Simulation summary

monoclinic IrRhP2S2 (space group P21) was studied in PBEsol (remark: doubtful), where its directionally averaged hole effective mass (harmonic mean) equals 0.517 m0.
Within r²SCAN, rhombohedral scandium zirconium tantalum nitride (Sc3Zr3TaN8) (space group R-3m) is found to have a resistivity × MFP, worst axis of 18.6 ×10⁻¹⁶ Ω m².
PuFeH5 (space group Immm) was studied in r²SCAN, where its size of the spin moment per plutonium atom with spin-orbit interaction included equals 4.05 μ_B, its size of the spin moment per iron atom with spin-orbit interaction included equals 0.35 μ_B and its net μ_spin (SOC) equals 4.23 μB per formula unit.
Mg2Zn3Se4Te (space group R3m) was studied in PBEsol (remark: without LO-TO splitting), where its maximum zone-center phonon frequency (no LO-TO splitting) equals 334 cm^-1.
Within LDA (VWN), rhombohedral radium tin fluoride (RaSnF6) (space group R-3) is found to have an electron effective mass of 0.53 m0.
Within r²SCAN, orthorhombic Ca-In-Al compound Ca2InAl (space group Amm2) is found to have a n(In 5s) per atom summed over filled states of 1.4, an EF-referenced center of mass of the occupied In 5s partial DOS of -5.56 eV, a n(In 5p) per atom summed over filled states of 2.9, an EF-referenced center of mass of the occupied In 5p partial DOS of -1.80 eV, a n(Al 3p) per atom summed over filled states of 2.8 and an EF-referenced center of mass of the occupied Al 3p partial DOS of -1.65 eV.
tetragonal lithium aluminum hydride (Li2AlH5) (space group P4/mmm) was studied in HSE06+BSE, where its Eb^exc of the direct-exciton ground state equals 0.660 eV.
Within r²SCAN, rhombohedral Zr3NbC2N2 (space group R-3m) is found to have an average volume per atom of 12.1 A^3/atom.
Within r²SCAN, La2Rh3InAs4 (space group P-4m2) is found to have a main component Vzz of the EFG tensor at La of -1.38 ×10²¹ V/m², an EFG asymmetry parameter η at the La site of 0.06, a La NQCC (absolute value) of 6.87 MHz, a highest La NQR frequency of 1.47 MHz, a main component Vzz of the EFG tensor at In of -3.35 ×10²¹ V/m² and an EFG asymmetry parameter η at the In site of 0.00.
orthorhombic Pd-Cu-Ag compound Pd2Cu2Ag3 (space group Cmmm) was studied in r²SCAN, where its ΔEf equals -0.04 eV atom⁻¹.
Within r²SCAN, wurtzite InSb (space group P63mc) (-1.5% biaxial strain in the (0001) plane) is found to have a lowest zone-center optical phonon frequency (negative if imaginary) of 30.13 cm^-1, a mean phonon thermal conductivity κph at a temperature of 300 K of 13.16 W m-1 K-1, a lattice thermal conductivity perpendicular to the c axis at 300 K of 12.95 W m-1 K-1, a lattice thermal conductivity κL along c at 300 K of 13.58 W m-1 K-1 and an average κL at 300 K (isotopically pure) of 13.22 W m-1 K-1. In the lab, InSb (F-43m) shows a thermal conductivity of 18 W/(m K) (1e+17 carriers per cm³, 273 K, n-type) and a thermal conductivity of 0.16 W/(cm K) (300 K, lattice part, n-type). In the lab, unstrained InSb (zincblende, F-43m) shows a thermal conductivity of 17 W/(m K) (298 K).
rhombohedral W-Mo compound W2Mo5 (space group R-3m) was studied in r²SCAN (remark: metallic, and in good metals electrons carry most of the heat), where its electronic thermal conductivity from the Wiedemann–Franz law at 300 K equals 120 W m-1 K-1, its Pugh ratio (K/G) equals 2.08, its compressional wave velocity equals 6.06 km s⁻¹, its vt equals 3.28 km s⁻¹, its Debye-averaged speed of sound equals 3.66 km s⁻¹, its ΘD equals 435 K and its minimal lattice thermal conductivity (k_min) equals 1.1 W m-1 K-1.
tetragonal Cu-Au-Zn compound CuAu5Zn4 (space group P4/mmm) was studied in r²SCAN, where its average volume per atom equals 15.4 A^3/atom.
orthorhombic Li(NH3)I (space group Cmc21) was studied in r2SCAN+rVV10, where its ΔE_hull equals 0.0 meV atom⁻¹, its cohesive energy equals 3.24 eV atom⁻¹, its crystallographic density Dx equals 2.65 g/cc and its formation energy with SOC equals -0.752 eV atom⁻¹.
2H-lead iodide (space group P-3m1) was studied in r2SCAN+rVV10, where its specific isochoric heat capacity cv at T = 298 K equals 0.161 J/g·K.
orthorhombic K-Li-In-Bi compound K2LiInBi2 (space group Ibam) was studied in r2SCAN+rVV10 shifted to the HSE06 gap, where its n (E ∥ a, λ = 589 nm) equals 3.29, its refractive index at 589 nm for light polarized along b equals 3.63 and its real part of the refractive index for E ∥ c at 589 nm equals 3.56.